Formula & Symmetry & Case & Method & Result \\
\hline
manganese tetraboride (010) surface & #58 & B-terminated, with B and Mn beneath & r²SCAN & B surface-atom displacement along the outward normal, referenced to the slab center 0.03 Å \\
L12 Rh₃Hf (110) surface & - & terminated by a half-occupied layer of Rh, with HfRh beneath & r²SCAN & Rh surface-atom displacement along the outward normal, referenced to the slab center -0.17 Å \\
Au₂BaSe₂ (110) surface & #141 & terminated by a half-occupied layer of Au, with BaSe₂ beneath & r2SCAN+rVV10 & Au surface-atom displacement along the outward normal, referenced to the slab center -0.58 Å \\